Simulation summary

1. Ta2MoB2 (P4/mbm, #127): r2SCAN meta-GGA mean Bader basin volume (Ta) 12.4 Å³, mean Bader basin volume (Mo) 14.9 Å³, mean Bader basin volume (B) 10.4 Å³
2. EuTl3 (P63/mmc): r2SCAN meta-GGA mean Bader basin volume (Eu) 22.0 Å³, mean Bader basin volume (Tl) 30.9 Å³